Simulation summary

La2PdGe (space group Amm2) by r²SCAN -> average QTAIM atomic volume of La 24.4 Å^3, average QTAIM atomic volume of Pd 28.9 Å^3, average QTAIM atomic volume of Ge 29.4 Å^3
anatase (TiO2), substitutional Y impurity at the Ti site neighboring a substitutional N impurity at the O site by HSE (remark: N_O–Y_Ti(+6) may not be converged; the host may rearrange around N_O–Y_Ti(+6)) -> metastable (6+/5+) thermodynamic transition level above the valence band edge 1.66 eV, metastable (6+/5+) thermodynamic transition level below the conduction band edge 1.98 eV